Simulation summary

| compound | space group | theory | remark | result |
|---|---|---|---|---|
| cubic Ba1 Tl1 | Pm-3m | r2SCAN | - | conventional cell volume 77.48 Å³; number of atoms in the cell 2 |
| Ta2MoPd9 | P4/mmm | EAM (force field) | - | conventional cell volume 187.3 Å³; number of atoms in the cell 12 |
| CeRuAsO | P4/nmm | HSE06 | doubtful | conventional cell volume 140.7 Å³; number of atoms in the cell 8; volume per atom 17.58 Å³ |
| monoclinic As1 P1 Te3 | P21/m | PBEsol | - | conventional cell volume (10 atoms) 272.5 Å³ |
| PdPt2 | P-3m1 | WC | - | conventional cell volume 45.00 Å³; number of formula units Z 1 |
| fluorite-type LaH2 | Fm-3m | PBE | - | conventional cell volume 181.0 Å³; number of formula units Z 4 |
| orthorhombic As2 K2 Si1 | Ibam | PBEsol | - | conventional cell volume 582.4 Å³; number of atoms in the cell 20; volume per atom 29.12 Å³ |
| 2H-AgAlO2 | - | r²SCANh | - | conventional cell volume 87.52 Å³; number of atoms in the cell 8 |